Computed values

| Compound | Space group | Method | Magnetic moment [μB/formula unit] |
|---|---|---|---|
| orthorhombic CsSrTaO4 | Pnma | r²SCAN | 0.00 |
| AgAl5S8 | F-43m | r²SCAN | 0.00 |